Q: What does r2SCAN+rVV10 give for 1L-Bi2Te3/Ru(0001) (remark: the sheet didn't stay whole)?
A: The unrelaxed work of separation is 2.434 J/m², the spacing is 2.286 Å, the work function of the contact is 5.214 eV and the change of vacuum level on adding the sheet is -0.639 eV.

Task: estimate the r2SCAN+rVV10 result for 1L-ZrNCl/NiSi2(111).
Answer: unrelaxed work of separation 0.264 J/m², spacing 3.31 Å, work function of the contact 4.566 eV and change of vacuum level on adding the sheet 0.221 eV

Task: estimate the r2SCAN+rVV10 result for 1L-MoSSe (Se side down)/Ni(111).
Answer: unrelaxed work of separation 1.183 J/m², spacing 2.276 Å, work function of the contact 4.992 eV and change of vacuum level on adding the sheet 0.254 eV

Q: What does r2SCAN+rVV10 give for 1L-HfS2/NiAl(110)?
A: The unrelaxed work of separation is 0.614 J/m², the spacing is 2.37 Å, the work function of the contact is 4.89 eV and the change of vacuum level on adding the sheet is 0.0962 eV.

Task: estimate the r2SCAN+rVV10 result for 1L-PbI2/AuIn2(111).
Answer: unrelaxed work of separation 0.294 J/m², spacing 2.899 Å, work function of the contact 4.230 eV and change of vacuum level on adding the sheet -0.117 eV

Q: What does r2SCAN+rVV10 give for 1L-MoSe2/VN(100)?
A: The unrelaxed work of separation is 0.650 J/m², the spacing is 2.907 Å, the work function of the contact is 3.787 eV and the change of vacuum level on adding the sheet is 0.392 eV.

Task: estimate the r2SCAN+rVV10 result for 1L-SnS2/TiN(110) (remark: the sheet didn't stay whole).
Answer: unrelaxed work of separation 4.94 J/m², spacing 2.33 Å, work function of the contact 3.10 eV and change of vacuum level on adding the sheet 2.41 eV

Q: What does r2SCAN+rVV10 give for 1L-h-BN/Nb2CS2?
A: The unrelaxed work of separation is 0.295 J/m², the spacing is 3.349 Å, the work function of the contact is 5.766 eV and the change of vacuum level on adding the sheet is -0.184 eV.

Task: estimate the r2SCAN+rVV10 result for 1L-HfSe2/Cd(0001).
Answer: unrelaxed work of separation 0.506 J/m², spacing 3.115 Å, work function of the contact 3.927 eV and change of vacuum level on adding the sheet 0.945 eV

Task: estimate the r2SCAN+rVV10 result for monolayer h-BN on IrTe2.
Answer: unrelaxed work of separation 0.250 J/m², spacing 3.626 Å and work function of the contact 5.118 eV

Q: What does r2SCAN+rVV10 give for monolayer α-In2Se3 (tetrahedral In down) on TiSe2?
A: The unrelaxed work of separation is 0.234 J/m², the spacing is 3.41 Å, the work function of the contact is 5.53 eV and the change of vacuum level on adding the sheet is 1.08 eV.

Q: What does r2SCAN+rVV10 give for 1L-WSSe (S side down)/Co(10-10)?
A: The unrelaxed work of separation is 1.098 J/m², the spacing is 2.078 Å, the work function of the contact is 4.828 eV and the change of vacuum level on adding the sheet is -0.953 eV.

Task: estimate the r2SCAN+rVV10 result for 1L-TiS3/IrO2(110) (remark: the sheet didn't stay whole).
Answer: unrelaxed work of separation 1.268 J/m², spacing 1.994 Å, work function of the contact 6.005 eV and change of vacuum level on adding the sheet -1.149 eV

Task: estimate the r2SCAN+rVV10 result for 1L-MoSSe (S side down)/ZrTe2.
Answer: unrelaxed work of separation 0.269 J/m², spacing 3.466 Å, work function of the contact 5.034 eV and change of vacuum level on adding the sheet -0.715 eV

Task: estimate the r2SCAN+rVV10 result for 1L-MoSe2/Pb(111).
Answer: unrelaxed work of separation 0.441 J/m², spacing 3.31 Å, work function of the contact 3.77 eV and change of vacuum level on adding the sheet 0.508 eV

Q: What does r2SCAN+rVV10 give for 1L-PtSe2/Ir(111)?
A: The unrelaxed work of separation is 1.646 J/m², the spacing is 2.319 Å, the work function of the contact is 5.632 eV and the change of vacuum level on adding the sheet is -0.538 eV.

Task: estimate the r2SCAN+rVV10 result for 1L-PtSe2/Sb(01-12).
Answer: unrelaxed work of separation 0.402 J/m², spacing 3.122 Å, work function of the contact 4.283 eV and change of vacuum level on adding the sheet 0.457 eV

Q: What does r2SCAN+rVV10 give for 1L-ZrNCl/Ru(0001)?
A: The unrelaxed work of separation is 0.560 J/m², the spacing is 2.651 Å, the work function of the contact is 5.110 eV and the change of vacuum level on adding the sheet is -0.457 eV.

Task: estimate the r2SCAN+rVV10 result for monolayer GaSe on ZrTe2.
Answer: unrelaxed work of separation 0.222 J/m², spacing 3.64 Å, work function of the contact 5.01 eV and change of vacuum level on adding the sheet -0.0957 eV

Task: estimate the r2SCAN+rVV10 result for 1L-GeSe/Ru(10-10) (remark: the sheet didn't stay whole).
Answer: unrelaxed work of separation 3.95 J/m², work function of the contact 4.84 eV and change of vacuum level on adding the sheet -0.792 eV

Task: estimate the r2SCAN+rVV10 result for 1L-MoS2/Sb(01-12).
Answer: unrelaxed work of separation 0.357 J/m², spacing 3.344 Å, work function of the contact 4.182 eV and change of vacuum level on adding the sheet 0.359 eV